Ga₂Si₂O₇ (#14) | r²SCAN | static dielectric constant ε0: 8.2
silver indium gallium selenide Ag₂InGaSe₄ (#82) | r2SCAN and r2SCAN+rVV10 | static dielectric constant ε0: 10.9
CrTaO4 (I41md) | r2SCAN+U, with HSE06's ε∞ | static dielectric constant ε0: 26.5 [experimental value: CrTaO4 (P42/mnm): static permittivity 9.7 (ceramic, at 4 GHz)]
BSeF (#160) | r2SCAN and r2SCAN+rVV10 | static dielectric constant ε0: 5.7
Ca₄Se₃S (#123) | r2SCAN and r2SCAN+rVV10 | static dielectric constant ε0: 10.9
C5H6N2S5 (P-1) | r2SCAN+D3(BJ)-ATM (remark: doubtful) | static dielectric constant ε0: 5.4
BaGeAs₂O₈ (#12) | r²SCAN | static dielectric constant ε0: 10.0
δ-vanadyl phosphate, -1% axial strain in the [001] direction | r²SCAN | static dielectric constant ε0: 10.5
EuHCl (europium hydride chloride) (#129) | r2SCAN and HSE06 | static dielectric constant ε0: 8.7
Zn₅CdSTe₃Se₂ (#8) | PBEsol (remark: doubtful) | static dielectric constant ε0: 11.0
Al₂SiO₅ (#63) | PBEsol | static dielectric constant ε0: 11.2 [experimental value: Al2SiO5 (sillimanite, Pnma): static permittivity 11 (at 1 MHz)]
rubidium magnesium chloride Rb₂MgCl₄ (#139) | PBEsol | static dielectric constant ε0: 7.8